DFT results

formula & space group & method & reflectance (450 nm) [%] & reflectance (550 nm) [%] & reflectance (633 nm) [%] & reflectance (650 nm) [%] \\
\hline
Ni4LaB & P6/mmm & r²SCAN & 53 & 59 & 60 & 59 \\
ZnAu5 & P4/mmm & r²SCAN & 49 & 74 & 91 & 92 \\
Ni4ScLu & F-43m & r²SCAN & 58 & 62 & 71 & 71 \\
Hg2TeS & P-4m2 & r²SCAN+rVV10 & 30 & 31 & 32 & 32 \\
MgAgZn & P-6m2 & r²SCAN & 75 & 69 & 69 & 74 \\
InEu & P4/mmm & r²SCAN & 66 & 58 & 54 & 53 \\
Y3In5 & Cmmm & r²SCAN & 58 & 57 & 58 & 59 \\
TaNbW2 & F-43m & r²SCAN & 53 & 55 & 57 & 58 \\
RhNb2Te6 & C2/m & r²SCAN+rVV10 & 41 & 39 & 40 & 41 \\
SnInCd2Pd2Li2 & P-4m2 & r²SCAN & 57 & 46 & 51 & 55 \\
AgAu2In2 & Pmmn & r²SCAN & 63 & 65 & 71 & 73 \\
Sc2Pt2Sn & C2/c & r²SCAN & 43 & 48 & 53 & 53 \\
PdMo4Nb5 & P4/mmm & r²SCAN & 56 & 60 & 66 & 66 \\
Ti7Co3 & P63mc & r²SCAN & 56 & 56 & 60 & 60 \\
ZnCu2Hf & P63/mmc & r²SCAN & 47 & 45 & 41 & 41 \\
Ga5Mn2V & I4/mmm & r²SCAN & 52 & 57 & 57 & 56 \\